Calculated properties

Calculations on CrOF (space group Cmcm) with r²SCAN+U+rVV10 yield a magnetic moment of 3.0 μB per formula unit.

Calculations on CaCuSiO4·H2O (space group P21/c) with r²SCAN+U yield a total spin moment of 0.00 μB per formula unit.

Calculations on Ba2Fe4AsP3 (space group Amm2) with r2SCAN yield a magnetic moment per formula unit of 0.00 μB.

Calculations on melilite Sr2CoGe2O7 with r²SCAN+U yield a net magnetic moment of 0.00 μB/formula unit.

With r2SCAN, we obtain for Ru4Os5Ga3Al3Si9 (space group P-1) a total spin moment per formula unit of 0.00 μB.

Calculations on Fe2GeO4 (space group Fd-3m) with optB88-vdW yield a total magnetic moment per formula unit of 8.00 μB.

With r2SCAN, we obtain for Sr7In3O2 (space group Cmmm) (remark: the magnetic order is undecided) a net magnetic moment of 0.29 μB per formula unit.

Calculations on Zn4TeS3 (space group Pmm2) with HSE06+D3 yield a magnetic moment of 0.00 μB per formula unit.

With HSE06+D3, we obtain for Bi2Sn2S5 (space group P-3m1) a magnetic moment of 0.00 μB per formula unit.

With LAK, we obtain for YCo3B2 (space group P6/mmm) (remark: in its own antiferromagnetic order) a magnetic moment of 0.00 μB/formula unit.

With r2SCAN, we obtain for NaAu4Ga2 (space group P21/c) a magnetic moment of 0.00 μB per formula unit.

With r2SCAN, we obtain for KLa2CuS6 (space group C2/c) a net moment of 0.00 μB/formula unit.

With PBEsol, we obtain for ScMnIr4 (space group F-43m) (remark: not the ground state) a net magnetic moment of 4.74 μB per formula unit.

With PBEsol, we obtain for CsY3Ge5 (space group Cmcm) a magnetic moment of 0.00 μB per formula unit.

With r2SCAN, we obtain for L10 NiZn a net magnetic moment of 0.00 μB per formula unit.

With r2SCAN, we obtain for Nd4TeSe5 (space group I-4) (remark: 4f moments left out) a net moment of 0.00 μB/formula unit.